| formula | space group | functional | result |
|---|---|---|---|
| NaOH·4H2O | Amm2 | r2SCAN+rVV10 | unit cell volume 262.8 Å³; number of atoms in the cell 30; volume per atom 8.760 Å³ |
| ordered GaTe0.5S0.5 | P6_3mc | r2SCAN+rVV10 | unit cell volume (8 atoms) 207.6 Å³ |
| SmOsGe3 | I4mm | PET-OMat-S (machine-learned potential) | unit-cell volume (Z = 2) 200.3 Å³ |
| Ca2Ir2In | P4/mbm | DFT-r2SCAN | cell volume V 218.4 Å³; number of formula units Z 2; volume per atom 21.84 Å³ |
| Li2AgSn | F-43m | DFT (LDA) | unit cell volume (Z = 4) 261.2 Å³ |
| CuMn(OH)2F2 | Cc | DFT-r2SCAN | conventional cell volume 299.2 Å³; number of atoms in the cell 32 |
| Li2SnF6 | P-31m | PET-MAD-S 1.6 (machine-learned potential) | unit cell volume 95.35 Å³; number of atoms in the cell 9 |
| Sc4AgIn2Ga | R-3m | DFT-PBEsol | cell volume V (hexagonal axes, 24 atoms) 487.7 Å³ |
| VWTiHf2N5 | Imm2 | MACE-MPA-0 (machine-learned potential) | unit cell volume 211.0 Å³; number of atoms in the cell 20 |
| Ca3Bi2Se6 | R-3m | r2SCAN+rVV10 | unit cell volume (hexagonal axes) 903.5 Å³; number of formula units Z 3; volume per atom 27.38 Å³ |
| paraelectric LiNbO3 | R-3c | DFT-HSE06 | volume of the conventional unit cell (hexagonal axes) 315.0 Å³; number of atoms in the cell 30 |
| In3Al5P6As2 | R3m | PET-MAD-S 1.6 (machine-learned potential) | cell volume (hexagonal axes) 1105 Å³; number of atoms in the cell 48 |
| Mg2Cd2Se3Te | P3m1 | DFT-PBEsol | conventional cell volume 230.5 Å³; number of formula units Z 1 |
| CuAgBr2 | P-4m2 | DFT (LDA) | cell volume (Z = 1) 97.55 Å³ |
| HfTiSi2 | Cmmm | DFT-PBEsol | conventional cell volume 125.4 Å³; number of formula units Z 2 |
| BaMg11Al | C2/m | DFT-r2SCAN | volume of the conventional unit cell (Z = 2) 640.6 Å³ |